[PET-MAD-S 1.6 (machine-learned potential)] Li3Bi in P63/mmc: cell volume = 167.3 Å³, number of atoms in the cell = 8
[PET-MAD-S 1.6 (machine-learned potential)] Pb2CaLi in F-43m: volume of the conventional unit cell = 444.4 Å³, number of atoms in the cell = 16, volume per atom = 27.77 Å³
[MACE-MPA-0 (machine-learned potential)] BaSrHf2O6 in Amm2: volume of the conventional unit cell = 289.9 Å³, number of formula units Z = 2
[DFT (r2SCAN)] RhNi2Cr in P4/mmm (remark: doubtful): unit cell volume (4 atoms) = 47.93 Å³